DFT results

1. CaGe<sub>2</sub>Te<sub>3</sub> [Immm, no. 71]: DFT (LDA) cell volume V 323.1 Å³, number of formula units Z 2
2. Cu2MnGeSe3Te [Cm]: DFT (r2SCAN) cell volume V (16 atoms) 377.8 Å³
3. K<sub>2</sub>InBr<sub>4</sub>Cl [I4mm, no. 107]: PET-OMat-S (machine-learned potential) cell volume V (16 atoms) 610.4 Å³
4. Zr3Rh4Cd2 [I4/mmm]: r2SCAN+rVV10 cell volume V 316.1 Å³, number of formula units Z 2
5. VIO5 [P21]: r2SCAN+rVV10 cell volume V (14 atoms) 184.0 Å³
6. Sr6Ca2Mn3Fe5O24 [P2]: r2SCAN+U cell volume V 445.2 Å³, number of formula units Z 1
7. Ti<sub>3</sub>CuAl<sub>2</sub> [P2/m, no. 10]: DFT (PBEsol) cell volume V 180.6 Å³, number of formula units Z 2
8. Lu<sub>2</sub>Cu<sub>2</sub>HgSe<sub>5</sub> [R3m, no. 160]: hybrid DFT (HSE06) cell volume V (hexagonal axes) 724.5 Å³, number of formula units Z 3
9. Sr<sub>2</sub>AgAl [Amm2, no. 38]: r2SCAN+D3(BJ) cell volume V (Z = 2) 257.8 Å³, volume per atom 32.22 Å³
10. ScGeF<sub>7</sub> [P2<sub>1</sub>/m, no. 11]: DFT (r2SCAN) cell volume V 219.1 Å³, number of atoms in the cell 18
11. Mg<sub>2</sub>SO [P4/mmm, no. 123]: revTPSS cell volume V (Z = 1) 55.90 Å³
12. Ge<sub>2</sub>ZrNbO<sub>6</sub> [P4/mmm, no. 123]: DFT (PBEsol) cell volume V (10 atoms) 131.3 Å³, volume per atom 13.13 Å³